Computed values

## LiSiBO4 [R3, rhombohedral]
DFT (r2SCAN) results
incompressibility: 134 GPa

## HfFe3B2 [P6/mmm, hexagonal]
DFT (r2SCAN) results
incompressibility: 234 GPa

## In3Ga3S3TeSe2 [P31m, trigonal]
PET-OMat-S+D3(BJ) (machine-learned potential) results
incompressibility: 28 GPa

## BaLiAgGa [P2_1/m, monoclinic], 2:2 superlattice
SevenNet-l3i5 (machine-learned potential) results
incompressibility: 35 GPa

## Ta2Co9Ni [P4/mmm]
DFT (PBEsol) results
incompressibility: 247 GPa

## Sr3Mg4Ge4 [Immm, orthorhombic]
DFT (r2SCAN) results
incompressibility: 48 GPa

## MoMnGaN [P-3m1, trigonal]
DFT (r2SCAN) results
incompressibility: 160 GPa

## CaLaMnNbO6 [Pc, monoclinic]
r2SCAN+U results
incompressibility: 150 GPa

## Mg9Zn8Mn8O25 [I4/mmm, tetragonal]
DFT (r2SCAN) results
incompressibility: 172 GPa

## BaTaO2N [P4/mmm, tetragonal]
DFT (r2SCAN) results
incompressibility: 204 GPa

## TiFeCo2 [Fm-3m, cubic]
DFT (r2SCAN) results
incompressibility: 180 GPa

## TiV2Pt9 [P4/mmm]
DFT (r2SCAN) results
incompressibility: 252 GPa

## Hf3MoSe6 [R-3, rhombohedral]
SevenNet-l3i5 (machine-learned potential) results
incompressibility: 71 GPa

## Rh2CuSn4 [R-3m, rhombohedral]
DFT (r2SCAN) results
incompressibility: 109 GPa

## CoSbS [P2_13, cubic]
DFT (r2SCAN) results
incompressibility: 119 GPa

## C6H4Te4 [P21/c]
rVV10 results
incompressibility: 13 GPa

## Ca5CdO6 [C2/m, monoclinic]
DFT (r2SCAN) results
incompressibility: 121 GPa

## Y2MoCoSi2C [Cm, monoclinic]
DFT (r2SCAN) results
incompressibility: 127 GPa

## Ti4NO [P2/m, monoclinic]
MACE-MPA-0 (machine-learned potential) results
incompressibility: 193 GPa

## BaSrNi2P2 [P-3m1]
DFT (r2SCAN) results
incompressibility: 80 GPa

## Au2HfIn [Fm-3m]
DFT (r2SCAN) results
incompressibility: 145 GPa

## Y4Ni3Pt [Pm, monoclinic]
DFT (r2SCAN) results
incompressibility: 87 GPa

## Tb2O2S [P-3m1, trigonal]
DFT (r2SCAN) results
incompressibility: 130 GPa

## Cs3Rb2CuSbP [R3m, rhombohedral]
PET-OMat-S (machine-learned potential) results
incompressibility: 14 GPa

## RhSbAs [P2_1/c, monoclinic]
r2SCAN+rVV10 results
incompressibility: 136 GPa

## Pt2Bi3Te [P-3m1]
r2SCAN+rVV10 results
incompressibility: 55 GPa

## Ni2Cu4In7Sn [Pm, monoclinic]
MACE-MPA-0 (machine-learned potential) results
incompressibility: 64 GPa

## HgMnTe3O12 [P21/c]
r2SCAN+U results
incompressibility: 61 GPa

## BaTiF6 [R-3m]
DFT (r2SCAN) results
incompressibility: 59 GPa

## LiEu3O4 [Pnma]
DFT (r2SCAN) results
incompressibility: 99 GPa

## Cu2Au5Zn [I4/mmm, tetragonal]
DFT (r2SCAN) results
incompressibility: 151 GPa

## Y2MgIr2 [Immm]
DFT (r2SCAN) results
incompressibility: 107 GPa